According to r²SCAN+U, Rb3CuMn2Cl9 (space group C2/m) has an average volume of rubidium atoms by Bader partitioning of 27.2 Å^3, an average volume of copper atoms by Bader partitioning of 11.0 Å^3, an average volume of manganese atoms by Bader partitioning of 11.0 Å^3 and an average volume of chlorine atoms by Bader partitioning of 29.1 Å^3.

At the r²SCAN+rVV10 level, C10H12CdN10O12 (space group P-1) shows a hole effective mass at 5° from [111] of 2.0 m0, a m_h* (20° from a) of 9.4 m0 and a hole effective mass at 12° from [11−1] of 25 m0.

According to r²SCAN+U, Nb3VO5 (space group P21/m) has a mean atomic volume of 11.0 Å³ per atom.

At the PET-OMat-S (machine-learned potential) level, NiTaTi2 (space group P4/mmm) shows an incompressibility of 150 GPa.